DFT results

DFT-PBEsol gives ZrWO4 (space group Pc) a cell volume of 131.3 Å³ and a number of formula units Z of 2.

PBE+D3(BJ) gives WMoSTe$_{2}$Se (space group Pmn2$_{1}$, #31) a cell volume of 257.2 Å³ and a number of formula units Z of 2.

r2SCAN+rVV10 predicts that Pb$_{15}$CuS$_{48}$ (space group Cm, #8) has a cell volume (128 atoms) of 3293 Å³.

optPBE-vdW predicts that FeCdSi$_{5}$ (space group Ama2, #40) has a cell volume of 454.4 Å³ and a number of formula units Z of 4.

DFT-r2SCAN predicts that ScIn$_{3}$Ti$_{2}$Zn$_{2}$N$_{2}$ (space group Fmmm, #69) has a cell volume of 681.9 Å³, a number of formula units Z of 4 and a volume per atom of 17.05 Å³.

r2SCAN+rVV10 predicts that K$_{3}$Ce$_{3}$TiSe$_{8}$ (space group R$\bar{3}$m, #166) has a cell volume (hexagonal axes) of 1413 Å³ and a number of atoms in the cell of 45.

DFT-PBEsol predicts that Rh3Zn (space group P4/mmm) has a cell volume (4 atoms) of 53.65 Å³.

DFT-r2SCAN predicts that Ba$_{8}$Sr$_{8}$Ca$_{7}$MgMo$_{8}$O$_{48}$ (space group F$\bar{4}$3m, #216) has a cell volume of 4547 Å³, a number of atoms in the cell of 320 and a volume per atom of 14.21 Å³.

GFN1-xTB (tight binding) gives 3R-tungsten diselenide (remark: doubtful: it relaxed to a cell whose proportions differ from the given one's by over 8%) a cell volume (hexagonal axes) of 168.7 Å³, a number of formula units Z of 3 and a volume per atom of 18.75 Å³.

DFT-r2SCAN gives Ba2Sc2Se5 (space group Cmcm) a cell volume of 1029 Å³ and a number of atoms in the cell of 36.

PET-OMat-S (machine-learned potential) predicts that Cr3FeAs4 (space group P2/m) has a cell volume (8 atoms) of 126.5 Å³.

PET-OMat-S (machine-learned potential) gives LaYFe$_{2}$CSi$_{2}$ (space group Cm, #8) a cell volume of 231.1 Å³ and a number of atoms in the cell of 14.

DFT (LDA) gives zinc-blende GaN (space group F-43m) a cell volume of 88.76 Å³, a number of atoms in the cell of 8 and a volume per atom of 11.10 Å³.

r2SCAN+rVV10 gives Bi$_{6}$O$_{8}$Se (space group P4/mmm, #123) a cell volume (Z = 1) of 282.3 Å³.

DFT-PBE predicts that α-sodium alanate has a cell volume of 279.4 Å³ and a number of formula units Z of 4.

SevenNet-0 (machine-learned potential) predicts that Zn$_{5}$STe$_{4}$ (space group I$\bar{4}$, #82) has a cell volume of 550.1 Å³, a number of formula units Z of 2 and a volume per atom of 27.50 Å³.

vdW-DF2 gives rocksalt lanthanum antimonide a cell volume (Z = 4) of 305.7 Å³.

DFT-PBEsol predicts that cubic perovskite yttrium orthoaluminate has a cell volume of 49.70 Å³ and a number of atoms in the cell of 5.

SevenNet-0+D3(BJ) (machine-learned potential) gives Cu$_{2}$BiSbS$_{4}$ (space group P2$_{1}$/m, #11) a cell volume (16 atoms) of 328.6 Å³ and a volume per atom of 20.54 Å³.

HSE06+D3 gives MgFe$_{2}$O$_{4}$ (magnesium ferrite) (space group Imma, #74) (remark: D3 may have made this false) a cell volume of 286.2 Å³ and a number of atoms in the cell of 28.

SG4 gives wurtzite aluminum nitride a cell volume (Z = 2) of 41.56 Å³ and a volume per atom of 10.39 Å³.

DFT-r2SCAN gives KHBr$_{2}$ (space group P6$_{3}$/mmc, #194) a cell volume of 291.1 Å³ and a number of atoms in the cell of 8.

MACE-MPA-0+D3(BJ) (machine-learned potential) gives InGaSe2 (space group R3m) a cell volume (hexagonal axes) of 325.1 Å³ and a number of formula units Z of 3.

HSE06+D3(BJ) gives TaNbF8 (space group Cmmm) a cell volume of 271.3 Å³ and a number of formula units Z of 2.

r2SCAN+D4 gives Cu3SbS4 (space group P-43m) a cell volume (Z = 1) of 153.0 Å³.

DFT-PBE predicts that Ge3Si3N8 (space group R-3m) has a cell volume (hexagonal axes) of 393.2 Å³ and a number of formula units Z of 3.

DFT-r2SCAN gives Sc6Ir7Ga16 (space group Fm-3m) a cell volume (116 atoms) of 1884 Å³.

DFT-r2SCAN predicts that Al$_{3}$B$_{2}$P$_{5}$ (space group Imm2, #44) has a cell volume (20 atoms) of 333.9 Å³.

DFT-r2SCAN gives NaNO$_{3}$ (sodium nitrate) (space group Cc, #9) a cell volume of 251.2 Å³ and a number of formula units Z of 4.

DFT-r2SCAN predicts that Ta$_{2}$Ni$_{3}$Ga (space group P6$_{3}$/mmc, #194) has a cell volume (Z = 2) of 158.5 Å³.

DFT-r2SCAN gives Cd$_{4}$HgSe$_{2}$Te$_{3}$ (space group R3m, #160) a cell volume (hexagonal axes) of 980.8 Å³, a number of formula units Z of 3 and a volume per atom of 32.69 Å³.

DFT-PBEsol predicts that KBiTi2O6 (space group P4mm) has a cell volume (10 atoms) of 123.6 Å³.